Calculated properties

formula; space group; theory; total magnetic moment per formula unit [Bohr magnetons]
manganese scandium zirconium nitride MnSc3Zr4N8; C222; DFT-r2SCAN; 0.00